Simulation summary

| crystal | space group | theory | reflectance at 450 nm [%] | reflectance at 550 nm [%] | reflectance at 633 nm [%] | reflectance at 650 nm [%] |
|---|---|---|---|---|---|---|
| Bi2In3Sr2 | C2/m | r2SCAN+rVV10 | 55 | 54 | 55 | 55 |
| Ga2PtZr2 | C2/m | r2SCAN | 44 | 49 | 51 | 51 |